DFT results

At the r2SCAN level, orthorhombic MnCuK2S4 (Fddd) shows a formation energy of -0.94 eV per atom.